Simulation summary

* Pd$_6$Al$_5$ (Immm), oxygen at an interstitial site (O$_{i}$): r2SCAN volume that one added O atom takes up 2.9 Å³, change of the cell's net moment with one O atom added 0.00 μB
* La2AgZn4Si3 (P-4m2): r2SCAN permittivity at 633 nm (ε1) 5.2, permittivity at 633 nm (ε2) 24
* KMgUBr$_6$ (P-31c): r2SCAN+U mean Bader charge (K) 0.87 e, mean Bader charge (Mg) 1.72 e, mean Bader charge (U) 2.04 e, mean Bader charge (Br) -0.77 e
* CuGeSbTe (R3m): PET-OMAD-S (machine-learned potential) volume 26.9 Å³/atom
* tetragonal zirconia-structured ZrO$_2$ (001) with an Y (0001) overlayer: r2SCAN+rVV10 (remark: this method failed its lab check) work of separation 2.27 J/m², work of adhesion (at most twice the metal's surface energy) 2.27 J/m², contact angle 28 degrees
* Ru$_3$Ge (Fm-3m), using the Co$_3$Ge cell parameters: GAM density of states within about 0.2 eV of the Fermi level 1.430 states/eV per atom, mean Fermi velocity 2.191 10⁵ m/s
* Y$_2$SiS$_5$ (P2$_1$/c): r2SCAN elastic constant (C46) 1.2 GPa
* TlSbSeS (P-1): r2SCAN+rVV10 electrons per atom (filled shells, Se 4p) 4.5, band centre from the valence band top (filled shells, Se 4p) -2.22 eV, electrons per atom (filled shells, S 3p) 4.5, band centre from the valence band top (filled shells, S 3p) -2.92 eV
* PbHg$_2$ZnS$_4$ (R3m): r2SCAN+rVV10 hole mass (harmonic mean over directions) 0.427 m_e
* LiVCl$_4$ (P-1), at 300 kelvin: r2SCAN+U+rVV10 median speed (heat carriers along the best direction) 2.3 km/s, median lifetime (heat carriers along the best direction) 3.0 ps
* cesium telluride (Pnma): r2SCAN+rVV10 energy above hull 0.0 meV/atom, cohesive energy 2.61 eV/atom, density 4.48 g/cm³, formation energy with spin-orbit coupling -1.255 eV/atom [experimental value: density = 4.3 g/cm³ (pycnometric), formation enthalpy = -361.42 kJ/mol, or -1.2486 eV/atom (solution calorimetry)]
* LaPS$_4$ (P2$_1$/c): r2SCAN+rVV10 energy above hull 51 meV/atom, cohesive energy 4.63 eV/atom, density 3.20 g/cm³
* Rh$_2$PdZn$_3$ (P4/mmm), ε$_{biax}$ = +1% in the (100) plane: r2SCAN+D3(BJ)-ATM density of states within about 0.2 eV of the Fermi level 0.369 states/eV per atom, energy relative to the unstrained cell 1.778 meV/atom, mean in-plane stress, positive in tension 2.183 GPa
* Ca$_4$Ga$_3$ (R-3m): r2SCAN mean Bader charge (Ca) 1.28 e, mean Bader charge (Ga) -1.71 e
* GaSe (0001) (P-6m2) grown on CeO$_2$ (111) (Fm-3m): r2SCAN+rVV10 work of separation 0.457 J/m², shortest distance across 3.36 Å, interface dipole -0.445 eV
* ScMgGe (P-62m): r2SCAN site moments (Sc) 0.44 μB, site moments (Mg) 0.06 μB
* PbOs2O2Cl6 (Immm): r2SCAN+rVV10 electron effective mass 0.35 m_e
* C$_{16}$H$_{20}$CoO$_{10}$ (P-1): r2SCAN+rVV10 Curie Weiss temperature -2.4 K
* Ni$_2$FeRhO$_6$ (R3): HSE06 sizes of the largest moments within atomic spheres (Fe) 3.95 μB, sizes of the largest moments within atomic spheres (Ni) 1.50 μB, sizes of the largest moments within atomic spheres (Rh) 0.48 μB, sizes of the largest moments within atomic spheres (O) 0.12 μB
* ordered Ba$_{0.5}$Sr$_{0.5}$ (P6$_3$/mmc): r2SCAN formation energy 0.02 eV/atom
* Ba$_2$ZnAs$_2$ (110) (Ibam)/CaMoO$_4$ (112) (I4$_1$/a) interface: r2SCAN+rVV10 with HSE06 band edges valence offset (film less substrate) 4.40 eV, conduction offset (film less substrate) 0.694 eV
* Ba$_2$CuGe$_2$O$_7$ (P-42$_1$m): r2SCAN+U volume 16.4 Å³/atom
* (110) nickel metaphosphate surface (C2/c), Ni-terminated, with a half-occupied layer of Ni and O beneath, from the bulk band edges: HSE06 surface ionization energy 8.24 eV
* FeRh$_2$In (P4/mmm), pressure: 3 GPa: PBEsol volume 14.4 Å³/atom
* Ba3Cu2O6 (I4/mmm): vdW-DF-cx (remark: doubtful: it includes the strain energy of another functional's geometry) formation energy -1.94 eV/atom
* Sr$_2$ZnCoO$_2$Se$_2$ (P3m1), at 600 kelvin: r2SCAN lattice thermal conductivity 2.6 W/(m K), isotopically pure lattice thermal conductivity 2.6 W/(m K), lattice thermal conductivity in 100 nm grains 2.1 W/(m K), lattice thermal diffusivity 1.3 mm²/s, isochoric heat capacity 1.98 MJ/(m³ K), heat capacity weighted anharmonic linewidth percent of frequency 3.3
* Ba$_3$P$_4$ (Fdd2), valence-band holes: r2SCAN + spin-orbit coupling (remark: The undoped crystal's own electrons and holes change the coefficient by 10 μV/K or more up to 10¹⁸ per cm³ at 600 K and up to 10¹⁹ at 900 K, and the second set's often at heavier doping and lower temperature too. Those values, of which some even have their sign reversed, hang on the gap, and on giving electrons and holes the same relaxation time. r2SCAN usually makes a gap too narrow. HSE06 gives these bands a gap of 1.09 eV) highest power factor over relaxation time (with a coefficient of at least 100 microvolt per K, 300 K) 3.7 ×10¹⁰ W/(m K² s)
* potassium uranate (I4/mmm): r2SCAN theoretical least direct gap 2.30 eV
* CaNiAlSi2 (I-4m2): r2SCAN colour CIELAB (L*) 73, colour CIELAB (a*) 0.00, colour CIELAB (b*) 1, colour CIELAB (C*) 1
* Rb$_2$MoOCl$_5$ (I4mm), ε$_{biax}$ = -1% in the (110) plane: PBEsol magnetic moment 0.11 μB/atom
* FeCoAl$_2$ (I4/mmm): r2SCAN Neel temperature 609 K, mean field temperature 740 K, Curie Weiss temperature -79 K, magnon bandwidth 509 meV, fastest magnon speed 110 km/s, slowest magnon speed 53 km/s
* HgZnBe2Te4 (I-4): r2SCAN+rVV10 density 6.23 g/cm³, energy above competing phases 15 meV/atom, cohesive energy 2.90 eV/atom